Computed values

According to GGA-PBEsol, rhombohedral AlHO2 [R3m] has an algebraically smallest principal piezoelectric strain constant under a polar-axis field of 1.4 pC/N, a maximum thickness-shear mode (TSM) coupling k² of 22.4 %, a maximum e31,f of 0.69 C/m2 and a largest ratio of the squared effective piezoelectric coefficient e31,f to the absolute permittivity of 6.0 GPa.